First-principles data

compound; symmetry; system; theory; result
PaTiI6 (protactinium titanium iodide); P-31m; -; r2SCAN+U+rVV10; enthalpy of formation -1.10 eV atom⁻¹
Er2Rh3Si; R-3m; -; DFT-r2SCAN; "average phonon frequency of the Er atoms 99 cm-1; average phonon frequency of the Rh atoms 148 cm-1; average phonon frequency of the Si atoms 270 cm-1"
ZrNbSnC (zirconium niobium tin carbide); P-3m1; -; DFT-r2SCAN; "mean net atomic charge of Zr from Bader analysis 1.59 e; mean net atomic charge of Nb from Bader analysis 1.28 e; mean net atomic charge of Sn from Bader analysis -0.83 e; mean net atomic charge of C from Bader analysis -2.04 e"
intermetallic TaNi3Pd2; Cmmm; -; DFT-r2SCAN; calculated energy band gap 0.00 eV
Be3Zn2Se2Te3; R3m; -; DFT-PBEsol; electron effective mass 0.18 m0
Mn2CrSbO6; P2_1; -; r2SCAN+U; "shear modulus μ 62 GPa; Young's modulus E 164 GPa"
SrCu2Te2; I4/mmm; +2.4% uniaxial strain along [100]; DFT-HSE06; "calculated direct band gap 1.223 eV; strain energy 3.750 meV per atom; uniaxial normal stress (compression negative) 1.997 GPa"
SrSc2IrO6 (strontium scandium iridium oxide); Pnma; -; DFT-r2SCAN; atomic volume 12.5 Å3/atom